Calculated properties

crystal  space group  theory  result
Rb2Te2  #189  r2SCAN+rVV10 and r2SCAN  elastic constant (C11) 23.6 GPa; elastic constant (C12) 13.9 GPa; elastic constant (C13) 8.1 GPa; elastic constant (C33) 19.6 GPa; elastic constant (C44) 8.3 GPa
Sr2Cu(OH)6  P21/c  r2SCAN meta-GGA  elastic constant (C11) 96.0 GPa; elastic constant (C12) 50.7 GPa; elastic constant (C13) 35.4 GPa; elastic constant (C22) 117 GPa; elastic constant (C23) 50.2 GPa; elastic constant (C33) 102 GPa
Ca2FeNb2O8  #15  r2SCAN+U  elastic constant (C46) -0.3 GPa
As4Co3La2  #115  r2SCAN meta-GGA  elastic constant (C11) 209 GPa; elastic constant (C12) 58.9 GPa; elastic constant (C13) 69.6 GPa; elastic constant (C33) 142 GPa; elastic constant (C44) 71.9 GPa; elastic constant (C66) 66.8 GPa
Ag2BaGeS3Te  #1  r2SCAN+rVV10  elastic constant (C11) 49.7 GPa; elastic constant (C12) 30.0 GPa; elastic constant (C13) 20.1 GPa; elastic constant (C22) 57.1 GPa; elastic constant (C23) 33.0 GPa; elastic constant (C33) 67.6 GPa
Ag3O8P2  #14  r2SCAN meta-GGA  elastic constant (C46) -2.0 GPa
IrO6Sr2Zr  #225  r2SCAN meta-GGA  elastic constant (C11) 363 GPa; elastic constant (C12) 96.7 GPa; elastic constant (C44) 61.5 GPa
NbScZn6  #123  r2SCAN meta-GGA  elastic constant (C11) 154 GPa; elastic constant (C12) 74.0 GPa; elastic constant (C13) 87.9 GPa; elastic constant (C33) 144 GPa; elastic constant (C44) 81.0 GPa; elastic constant (C66) 82.4 GPa
CaGe3Ir6Si  #187  r2SCAN meta-GGA  elastic constant (C11) 370 GPa; elastic constant (C12) 163 GPa; elastic constant (C13) 164 GPa; elastic constant (C33) 335 GPa; elastic constant (C44) 108 GPa
YFePt6  P4/mmm  r2SCAN meta-GGA  elastic constant (C11) 281 GPa; elastic constant (C12) 176 GPa; elastic constant (C13) 174 GPa; elastic constant (C33) 290 GPa; elastic constant (C44) 104 GPa; elastic constant (C66) 98.1 GPa
double perovskite IrLa2O6Zn  -  r2SCAN meta-GGA  elastic constant (C46) 2.5 GPa
Ge2KO9V3  #194  r2SCAN+U  elastic constant (C11) 197 GPa; elastic constant (C12) 70.2 GPa; elastic constant (C13) 55.4 GPa; elastic constant (C33) 191 GPa; elastic constant (C44) 34.7 GPa
Ba3Zn4  #63  r2SCAN meta-GGA  elastic constant (C11) 51.7 GPa; elastic constant (C12) 18.1 GPa; elastic constant (C13) 18.8 GPa; elastic constant (C22) 39.1 GPa; elastic constant (C23) 14.7 GPa; elastic constant (C33) 20.2 GPa
AlMnTa  #74  r2SCAN meta-GGA  elastic constant (C44) 128 GPa; elastic constant (C55) 122 GPa; elastic constant (C66) 128 GPa
GeNi6Te2  #107  r2SCAN meta-GGA  elastic constant (C11) 189 GPa; elastic constant (C12) 60.1 GPa; elastic constant (C13) 112 GPa; elastic constant (C33) 169 GPa; elastic constant (C44) 67.6 GPa
Au3YZn2  #194  r2SCAN meta-GGA  elastic constant (C11) 172 GPa; elastic constant (C12) 102 GPa; elastic constant (C13) 81.2 GPa; elastic constant (C33) 137 GPa; elastic constant (C44) 24.5 GPa